At the learned potential, on a structure that it relaxed and DFT didn't level, H4Si3O4(100) (P2_1, monoclinic) shows a ML-potential ΔE_ads(H2O) on the ML-relaxed, not DFT-relaxed, structure of -0.28 eV.